DFT results

| crystal | symmetry | case | functional | result | expt. |
|---|---|---|---|---|---|
| KNbO3 | P4mm | +1% biaxial strain in the (110) plane | HSE06+BSE | E_B of the lowest-lying direct exciton 0.495 eV; first bright exciton energy E_X 3.313 eV; refractive index at 589 nm including excitonic effects 2.377 | unstrained KNbO3 (Amm2): refractive index = 2.2 (single crystal, at 633 nm) |
| BaMg9Au2 | I41/amd | - | DFT-r2SCAN | zz component of the Ba electric-field-gradient tensor in its principal axis system -2.25 ×10²¹ V/m²; EFG asymmetry parameter η at the Ba site 0.00; Ba quadrupolar coupling constant C_Q (absolute value) 12.9 MHz; highest ν_NQR(Ba) 6.43 MHz | - |